First-principles data

Formula, Method, Interfacial energy [J m-2]
Zr3Cu4Si2 on InGaAs2(110), r2SCAN, -0.01
"Si (111) covered by Co2Si, with interfacial Pt", r2SCAN, -0.24